Calculated properties

We ran DFT-r2SCAN on Pt in Cu at 500 K and found that its segregation free energy at grain boundaries (ΔF_seg) is -0.177 eV, its ΔE_seg (deepest site) is -0.396 eV and its volume increase per atom of solute in solid solution is 4.856 Å^3.